Computed values

Calculations on NiCoP2O7 (C2) with r2SCAN+U yield a Ni RMS displacement per axis at 0 K of 0.042 angstrom, a Co RMS displacement per axis at 0 K of 0.046 angstrom, a P RMS displacement per axis at 0 K of 0.039 angstrom and an O RMS displacement per axis at 0 K of 0.060 angstrom.
Calculations on La2MnO6 (C2/c) with r2SCAN+U yield a La RMS displacement per axis at 0 K of 0.033 angstrom, a Mn RMS displacement per axis at 0 K of 0.039 angstrom and an O RMS displacement per axis at 0 K of 0.063 angstrom.
With r2SCAN+U, we obtain for Ca1 Cs4 F12 Ni3 (R-3m) a Cs RMS displacement per axis at 0 K of 0.044 angstrom, a Ca RMS displacement per axis at 0 K of 0.046 angstrom, a Ni RMS displacement per axis at 0 K of 0.042 angstrom and a F RMS displacement per axis at 0 K of 0.066 angstrom.
Calculations on CuAu-I-type MnPd with DFT-r2SCAN yield a Mn RMS displacement per axis at 0 K of 0.042 angstrom and a Pd RMS displacement per axis at 0 K of 0.035 angstrom.
With DFT-r2SCAN, we obtain for SrGaH5 (Pnma) a Sr RMS displacement per axis at 0 K of 0.047 angstrom, a Ga RMS displacement per axis at 0 K of 0.051 angstrom and a H RMS displacement per axis at 0 K of 0.156 angstrom.
With DFT-r2SCAN, we obtain for CaZn (Cmcm) a Ca RMS displacement per axis at 0 K of 0.058 angstrom and a Zn RMS displacement per axis at 0 K of 0.053 angstrom.
Calculations on wurtzite-stannite Cu2HgSiS4 with DFT-r2SCAN yield a Cu RMS displacement per axis at 0 K of 0.053 angstrom, a Hg RMS displacement per axis at 0 K of 0.043 angstrom, a Si RMS displacement per axis at 0 K of 0.048 angstrom and a S RMS displacement per axis at 0 K of 0.050 angstrom.
With DFT-r2SCAN, we obtain for CaH4C4O6 (C2221) a Ca RMS displacement per axis at 0 K of 0.050 angstrom, a H RMS displacement per axis at 0 K of 0.125 angstrom, a C RMS displacement per axis at 0 K of 0.055 angstrom and an O RMS displacement per axis at 0 K of 0.066 angstrom.